{"formula": "NiU2C2", "sg": "I4/mmm, No. 139", "xc": "r2SCAN", "highest magnetic moment on any atom [Bohr magnetons]": 1.09, "magnetization [T]": 0.00, "absolute spin polarisation at the Fermi level [%]": 0.0, "magnetic energy difference ΔE = E_other − E_FM (lowest-energy other order) [meV per magnetic atom]": -21}
{"formula": "FeNb4Si", "sg": "P4/mcc, No. 124", "xc": "r2SCAN", "highest magnetic moment on any atom [Bohr magnetons]": 1.86, "magnetization [T]": 0.00, "absolute spin polarisation at the Fermi level [%]": 0.0, "magnetic energy difference ΔE = E_other − E_FM (lowest-energy other order) [meV per magnetic atom]": -19}